Simulation summary

| crystal | symmetry | theory | remark | result |
|---|---|---|---|---|
| Ba1 Li2 Sc2 Tb2 Te6 | R-3m, No. 166 | r2SCAN | 4f moments left out | net moment 0.00 μB per formula unit |
| Cu1 Ge3 Y3 | Imm2, No. 44 | r2SCAN | - | net moment 0.61 μB/formula unit |
| CuCrS2 | R3m | revPBE | other calculations of this phase find no net moment | total spin moment 2.99 μB per formula unit |
| As1 Mn2 | P4/nmm, No. 129 | LDA | other calculations of this phase find no net moment | magnetic moment per formula unit 5.00 μB |
| Au6 Fe3 Sr2 | R-3c, No. 167 | PBE | - | net moment 0.00 μB per formula unit |
| Cu1 In1 Te4 Zr1 | P3m1, No. 156 | r2SCAN+rVV10 | - | magnetic moment 0.00 μB per formula unit |
| F8 Li1 Mn2 Y1 | I422, No. 97 | PBE+U | - | net moment 0.00 μB/formula unit |
| Ag1 F4 Mo1 O2 | P1, No. 1 | r2SCAN+U | - | net moment per formula unit 0.00 μB |